DFT results

Task: estimate the r2SCAN meta-GGA result for Hf4GaSnC2 (P-6m2).
Answer: computed band gap with spin-orbit coupling 0.00 eV

Task: estimate the r2SCAN meta-GGA result for Y<sub>2</sub>AlS (Cmcm).
Answer: states at the Fermi level per eV per atom of its element (Y 4d) 0.70, states at the Fermi level per eV per atom of its element (Al 3p) 0.46 and states at the Fermi level per eV per atom of its element (S 3p) 0.047

Q: What does r2SCAN meta-GGA give for Pr<sub>2</sub>AuP<sub>3</sub> (Pnma)?
A: The mean interband ε2 from 800 to 2500 nm is 14.

Q: What does r2SCAN+rVV10 give for TiNb<sub>3</sub>Te<sub>3</sub>I<sub>5</sub> (R3m)?
A: The bulk modulus is 44 GPa.

Task: estimate the r2SCAN meta-GGA result for melt-quenched amorphous Ge-Se-Te-As (27 at.% Se, 24 at.% Te and 22 at.% As, balance Ge) (remark: a learned potential made the glass).
Answer: static dielectric constant 14.5

Q: What does r2SCAN meta-GGA give for Ti<sub>4</sub>Nb<sub>3</sub>Bi (P4/mmm) (remark: The state that began with all its spins parallel has lost its moments, and lies 31 meV per spin above this order in r2SCAN, which is far less than parallel spins do in the model. So its spins don't follow the model, and none of these values can be relied on)?
A: The Neel temperature is 806 K, the mean field temperature is 975 K, the magnon bandwidth is 493 meV and the fastest magnon speed is 130 km/s.

Task: estimate the r2SCAN + SOC result for p-type conduction in Ag₂ZnSnTeS₃ (Cm, #8) (remark: The undoped crystal's own electrons and holes change the coefficient by 10 μV/K or more up to 10¹⁹ per cm³ at 600 K and up to 10²⁰ at 900 K, and the second set's often at heavier doping and lower temperature too. Those values, of which some even have their sign reversed, hang on the gap, and on giving electrons and holes the same relaxation time. r2SCAN usually makes a gap too narrow. HSE06 gives these bands a gap of 0.89 eV).
Answer: Seebeck coefficient at 600 K (doping 1e+18 per cm³) -50 μV/K, Seebeck coefficient at 600 K (doping 1e+19 per cm³) 433 μV/K, Seebeck coefficient at 600 K (doping 1e+20 per cm³) 305 μV/K and Seebeck coefficient at 600 K (doping 1e+21 per cm³) 116 μV/K

Task: estimate the r2SCAN+rVV10 result for CaLa6Se8 (Fm-3m).
Answer: shear modulus 33.7 GPa, Young's modulus 86.2 GPa, Poisson ratio 0.28, density 5.64 g/cm³, hydrostatic bulk modulus 65.1 GPa and universal anisotropy index 2.1

Q: What does r2SCAN+rVV10 give for Ca<sub>11</sub>Sb<sub>10</sub> (I4/mmm)?
A: The volume is 29.4 Å³ per atom.

Q: What does r2SCAN meta-GGA give for CaCo2Ga3 (Cmcm)?
A: The mean Bader charge (Ca) is 1.37 e, the mean Bader charge (Co) is -0.35 e and the mean Bader charge (Ga) is -0.23 e.

Task: estimate the HSE06+D3 result for H2HgNCl (Pmma) (+1% uniaxial strain along [010], other dimensions held).
Answer: mean distance to the nearest neighbour 1.492 Å, shortest distance from Hg to its first shell of neighbours 2.086 Å and longest distance from Hg to its first shell of neighbours 2.086 Å

Q: What does r2SCAN meta-GGA give for CuGeO3 (P21/c)?
A: The rms displacement along one axis at 298 K (Cu) is 0.075 Å, the rms displacement along one axis at 298 K (Ge) is 0.058 Å and the rms displacement along one axis at 298 K (O) is 0.075 Å.

Task: estimate the r2SCAN meta-GGA result for SrCu<sub>2</sub>Ga (R-3m).
Answer: interband ε2 (3 eV) 3.8 and interband ε2 (5 eV) 4.5

Q: What does r2SCAN meta-GGA give for Ba<sub>2</sub>MgGe<sub>2</sub>O<sub>7</sub> (P-42<sub>1</sub>m)?
A: The electron Frohlich coupling is 2.47, the electron polaron binding is 123 meV, the electron polaron mass is 0.68 m_e and the mean longitudinal polar phonon is 48 meV.

Q: What does DFT (PBEsol) give for BiCrTe₂ (R3̄m) (under 3 GPa)?
A: The volume is 26.4 Å³ per atom.

Q: What does r2SCAN meta-GGA give for a random alloy of Ti3.667V1.333Te4 (I4/m)?
A: The volume is 23.1 Å³ per atom.

Task: estimate the r2SCAN with HSE06 band edges result for a germanium vacancy (V<sub>Ge</sub>) in GeSi<sub>7</sub> (P-43m).
Answer: transition level above valence band (+1/0) 0.10 eV, transition level below conduction band (+1/0) 0.86 eV, transition level above valence band (0/-1) 0.75 eV and transition level below conduction band (0/-1) 0.22 eV

Q: What does r2SCAN+rVV10 give for FeNi2Bi (P-1)?
A: The density is 9.50 g/cm³, the energy above competing phases is 47 meV/atom, the cohesive energy is 4.37 eV/atom and the states at Fermi level is 0.56 per eV per atom.

Task: estimate the rev-vdW-DF2 result for W2MoSe3STe2 (P1) (P1 order with 46% unlike pairs).
Answer: mean electron effective mass 0.59 electron masses

Task: estimate the r2SCAN with HSE06's shift result for melt-quenched amorphous Te-Ge-Sb-As (14 at.% Ge, 10 at.% Sb and 6 at.% As, balance Te) (remark: a learned potential made the glass).
Answer: refractive index at 1550 nm 4.606

Task: estimate the r2SCAN meta-GGA result for PbBAsO<sub>5</sub> (P3<sub>1</sub>) (at T = 300 K).
Answer: frequency below which heat is carried in 100 nm grains (90%) 641 cm-1

Q: What does r2SCAN meta-GGA give for W<sub>2</sub>Co<sub>5</sub>Rh (Amm2)?
A: The nearest neighbours (W–Co) is 2.49 Å, the nearest neighbours (Co–Rh) is 2.50 Å and the nearest neighbours (Co–Co) is 2.51 Å.

Task: estimate the r2SCAN meta-GGA result for K<sub>2</sub>Zn<sub>5</sub>P<sub>4</sub> (Cmcm).
Answer: volume 19.5 Å³ per atom

Task: estimate the r2SCAN meta-GGA result for Nb<sub>3</sub>Mo<sub>5</sub> (Im-3m).
Answer: superconducting temperature at other mu star (0.10) 0.00 K and superconducting temperature at other mu star (0.16) 0.00 K

Q: What does r2SCAN+U give for SrZnMn(PO<sub>4</sub>)<sub>2</sub> (P-1)?
A: The rms displacement along one axis at 298 K (Sr) is 0.095 Å, the rms displacement along one axis at 298 K (Zn) is 0.095 Å, the rms displacement along one axis at 298 K (Mn) is 0.089 Å, the rms displacement along one axis at 298 K (P) is 0.075 Å and the rms displacement along one axis at 298 K (O) is 0.098 Å.

Task: estimate the r2SCAN+rVV10 result for MgSiAs<sub>2</sub> (001) covered by MgGeAs<sub>2</sub> (001), fit 2.
Answer: work of separation 2.44 J/m² and shortest distance across 2.35 Å

Q: What does r2SCAN+U give for Cr<sub>2</sub>O<sub>3</sub>F (Imma)?
A: The field gradient Vzz (F) is -10.8 ×10²¹ V/m² and the field gradient's asymmetry (F) is 0.23.

Task: estimate the r2SCAN+rVV10 result for Fr<sub>2</sub>ZnSe<sub>2</sub> (Ibam).
Answer: nearest neighbours (Zn–Se) 2.50 Å and nearest neighbours (Fr–Se) 3.63 Å

Task: estimate the r2SCAN meta-GGA result for TaRhPtZn (I-4m2).
Answer: elastic constant (C11) 293 GPa, elastic constant (C12) 226 GPa, elastic constant (C13) 188 GPa, elastic constant (C33) 392 GPa, elastic constant (C44) 94.7 GPa and elastic constant (C66) 177 GPa

Task: estimate the r2SCAN meta-GGA result for Ba2PbCeO6 (P21/c).
Answer: field gradient Vzz (Ba) -6.00 ×10²¹ V/m², field gradient's asymmetry (Ba) 0.18, quadrupole coupling size (Ba) 34.2 MHz, highest NQR line (Ba) 17.2 MHz, field gradient Vzz (Pb) -1.37 ×10²¹ V/m² and field gradient's asymmetry (Pb) 0.89

Q: What does r2SCAN meta-GGA give for CaLaPt2In4 (Amm2)?
A: The permittivity at 633 nm (ε1) is 0.99 and the permittivity at 633 nm (ε2) is 20.

Q: What does r2SCAN meta-GGA give for Mg2Ag (P-62m)?
A: The permittivity at 633 nm (ε1) is -20 and the permittivity at 633 nm (ε2) is 25.